DFT results

DFT (r2SCAN) predicts that orthorhombic sodium trithiophosphate [Cmc21] has a frequency of the most intense Raman mode of 468 cm^-1, a percentage share of the strongest Raman line in the spectrum's area of 27, a Raman efficiency (strongest line) of 160 ×10⁻⁹ per cm per sr, a combined scattering efficiency of all Raman-active modes of 590 ×10⁻⁹ per cm per sr and an average high-frequency dielectric constant ε_∞ of 3.30.
DFT (r2SCAN) predicts that LaY3S6 [P21/m] has a frequency of the most intense Raman mode of 267 cm^-1, a percentage share of the strongest Raman line in the spectrum's area of 13, a Raman efficiency (strongest line) of 170 ×10⁻⁹ per cm per sr, a combined scattering efficiency of all Raman-active modes of 1300 ×10⁻⁹ per cm per sr and an average high-frequency dielectric constant ε_∞ of 6.19.
r2SCAN+rVV10 and r2SCAN predicts that orthorhombic BaAg2HfSe4 [I222] has a frequency of the most intense Raman mode of 216 cm^-1, a percentage share of the strongest Raman line in the spectrum's area of 31, a Raman efficiency (strongest line) of 2600 ×10⁻⁹ per cm per sr, a combined scattering efficiency of all Raman-active modes of 8300 ×10⁻⁹ per cm per sr and an average high-frequency dielectric constant ε_∞ of 6.83.
r2SCAN+rVV10 and r2SCAN gives triclinic BaBi2F12 [P1] a frequency of the most intense Raman mode of 550 cm^-1, a percentage share of the strongest Raman line in the spectrum's area of 21, a Raman efficiency (strongest line) of 110 ×10⁻⁹ per cm per sr, a combined scattering efficiency of all Raman-active modes of 540 ×10⁻⁹ per cm per sr and an average high-frequency dielectric constant ε_∞ of 2.42.
r2SCAN+rVV10 and r2SCAN predicts that tetragonal MgGaAlSe4 [I-4] has a frequency of the most intense Raman mode of 134 cm^-1, a percentage share of the strongest Raman line in the spectrum's area of 51, a Raman efficiency (strongest line) of 1400 ×10⁻⁹ per cm per sr, a combined scattering efficiency of all Raman-active modes of 2700 ×10⁻⁹ per cm per sr and an average high-frequency dielectric constant ε_∞ of 5.47.
DFT (r2SCAN) gives monoclinic Nb2P4O15 [P21] a frequency of the most intense Raman mode of 999 cm^-1, a percentage share of the strongest Raman line in the spectrum's area of 18, a Raman efficiency (strongest line) of 99 ×10⁻⁹ per cm per sr, a combined scattering efficiency of all Raman-active modes of 540 ×10⁻⁹ per cm per sr and an average high-frequency dielectric constant ε_∞ of 2.84.
DFT (r2SCAN) gives monoclinic Y2Bi2O7 [Cm] a frequency of the most intense Raman mode of 624 cm^-1, a percentage share of the strongest Raman line in the spectrum's area of 22, a Raman efficiency (strongest line) of 1200 ×10⁻⁹ per cm per sr, a combined scattering efficiency of all Raman-active modes of 5400 ×10⁻⁹ per cm per sr and an average high-frequency dielectric constant ε_∞ of 5.08.
r2SCAN+rVV10 and r2SCAN predicts that monoclinic ordered Mg0.5Cd0.5Te [Pm] has a frequency of the most intense Raman mode of 115 cm^-1, a percentage share of the strongest Raman line in the spectrum's area of 34, a Raman efficiency (strongest line) of 880 ×10⁻⁹ per cm per sr, a combined scattering efficiency of all Raman-active modes of 2600 ×10⁻⁹ per cm per sr and an average high-frequency dielectric constant ε_∞ of 5.92.